According to r2SCAN, Sc4CoPt3 [I4/mmm, No. 139] has a rigidity modulus of 44.6 GPa, a Young's modulus of 120 GPa, a Poisson's ratio of 0.35, a ρ_calc of 9.86 g/cm^3, a bulk modulus of 133 GPa and an A^U of 0.85.

According to r2SCAN+rVV10, cubic Cu(100) on tetragonal TaAs(001) has a smallest cross-interface atomic separation of 2.41 Å.

According to r2SCAN+D3(BJ)-ATM+SOC, Al2Rh [Pmmm, No. 47] (lattice parameters set to Al2Cu values) has a calculated bandgap energy of 0.00 eV.

According to r2SCAN+rVV10+SOC, the (110) face of Hf4ZrC2N3 [C2/m, No. 12] (slab thickness = 9.1 Å) has a density of states within about 0.2 eV of the Fermi energy of 0.320 states/eV per atom.

According to PET-OMAD-S (machine-learned potential), Zn4SSe3 [P-4m2, No. 115] has an elastic stiffness constant C44 of 40.77 GPa, a Hill-averaged Poisson ratio of 0.302, a longitudinal sound velocity vl (polycrystalline) of 4.526 km/s, a polycrystalline transverse sound velocity of 2.409 km/s and a Debye temperature derived from elastic moduli of 288.0 K.

According to r2SCAN, Mg(OH)F (magnesium hydroxyfluoride) [Pnma, No. 62] has a ρ_calc of 2.81 g/cm^3, an energy relative to the most stable decomposition products of -5 meV/atom and an atomization energy per atom of 4.56 eV/atom. Experiment gives Mg(OH)F (phase not stated) a density of 2.743 g/cm³ (X-ray density, X-ray cell volume).

At the r2SCAN+U level, MgMn2(BO3)2 [R3, No. 146] shows a first-neighbor distance r(B–O) of 1.38 Å, a first-neighbor distance r(Mg–O) of 2.03 Å and a first-neighbor distance r(Mn–O) of 2.09 Å.

According to HSE06+D3(BJ), Pt2PdSe6 [P-31m] (+0.75% shear strain between [11-20] and [1-100]) has a density of states within about 0.2 eV of the Fermi energy of 0.174 states/eV per atom, an E_strain of 0.246 meV/atom and a shearing stress (τ) of 0.547 GPa.

At the vdW-DF2 level, Hf3TiZn4 [Im-3m, No. 229] (remark: doubtful: it includes the strain energy of another functional's geometry) shows a mixing energy relative to TiZn and HfZn in the P4/mmm structure of 16.32 meV/atom.

At the r2SCAN level, La2Pd4Al3 [Cmce, No. 64] shows a density of states at the Fermi energy of 0.63 per eV per atom.

At the HSE06 level, Sr2CuFeO6 [P4/mmm, No. 123] shows a calculated bandgap energy of 0.00 eV.

According to r2SCAN, SrGaTeO6 [P-31c, No. 163] has a ρ_calc of 5.07 g/cm^3.

According to r2SCAN, the (103) face of EuCr2As2 [I4/mmm, No. 139] (outermost layer Cr, subsurface As) has a tensile surface stress τ averaged over in-plane directions of 1.1 N/m.

At the r2SCAN level, Sr2Ag3Ga4Al [P-4m2, No. 115] shows an electric field gradient Vzz at Sr of 2.47 ×10²¹ V/m², a quadrupole asymmetry parameter for strontium of 0.25, an absolute value of the nuclear quadrupole coupling constant of strontium of 18.2 MHz, a highest Sr NQR frequency of 3.02 MHz, an electric field gradient Vzz at Al of -0.98 ×10²¹ V/m² and a quadrupole asymmetry parameter for aluminum of 0.00.

According to r2SCAN+SOC, Hg3BeS4 [I-42m, No. 121] has an Eg (r2SCAN+SOC) of 0.78 eV.

At the r2SCAN level, LiSr4Si4N8F [P4nc, No. 104] (remark: signs depend on the cell's orientation) shows a linear electrooptic coefficient r13 (electronic only) of -0.07 pm/V, a linear electrooptic coefficient r51 (electronic only) of -0.07 pm/V and a linear electrooptic coefficient r33 (electronic only) of 0.06 pm/V.

According to r2SCAN+U shifted to the HSE06 gap, NiAsO4·H2O [C2/c, No. 15] has a refractive index extrapolated to infinite wavelength of 2.06, an electronic contribution to the dielectric constant of 4.23, an index of refraction at 589 nm of 2.22, an optical birefringence (λ → ∞) of 0.330, a double refraction for 589 nm light of 0.455 and a direct absorption edge (α = 1 μm⁻¹) of 2.69 eV.

According to r2SCAN, Ag2Zr(SeO3)2F2 [Cmce, No. 64] has a ρ_calc of 5.43 g/cm^3.

At the r2SCAN level, Sr2Ca(PO4)2 [R-3m, No. 166] shows a rigidity modulus of 51 GPa and a Young's modulus of 131 GPa.

At the r2SCAN+U+rVV10 level, V3TeCl7 [P3m1, No. 156] shows a mean Bader atomic volume of vanadium of 9.9 Å³, a mean Bader atomic volume of tellurium of 36.9 Å³ and a mean Bader atomic volume of chlorine of 28.5 Å³.

According to r2SCAN+rVV10, SbAs (antimony arsenide) [R-3m, No. 166] has a ρ_calc of 6.27 g/cm^3, an energy relative to the most stable decomposition products of 10 meV/atom, an atomization energy per atom of 2.93 eV/atom and a DOS(EF) of 0.07 per eV per atom. Experimentally, SbAs (allemontite, R-3m) has a density of 6.277 g/cm³ (calculated from lattice constants, X-ray density).

According to HSE06+SOC, AuIrSe2 [R-3m, No. 166] has an undoped electrical conductivity over relaxation time along the a axis at 900 K of 0.0031 ×10¹⁸ per Ω m s and a σcc/τ at zero doping and T = 900 K of 0.0050 ×10¹⁸ per Ω m s.

According to r2SCAN, Gd2Cu(SeO3)4 [P21/c, No. 14] has a convex hull distance ΔE_hull of 0.0 meV/atom, an atomization energy per atom of 4.64 eV/atom and a ρ_calc of 5.26 g/cm^3.

According to r2SCAN, La8Ag2Al [C2/m] has an incompressibility of 35 GPa.